With r2SCAN meta-GGA, we obtain for Co2MnGe in P4/mmm a log moment slope with log volume of 0.31 and a hydrostatic bulk modulus of 207 GPa.